Calculated properties

HSE predicts that tetragonal PtCsFrH2 (P4/mmm) (2 + 2 superlattice) has an E_form of -0.33 eV/atom.

rVV10 gives 2H-TaTe2 (P63/mmc) an E_form of -0.23 eV/atom.

r²SCAN predicts that orthorhombic Au2Ag2Mg7 (Imm2) has an E_form of -0.35 eV/atom.

r²SCAN gives monoclinic Pd2Sr6N (P2_1/c) an E_form of -0.51 eV/atom.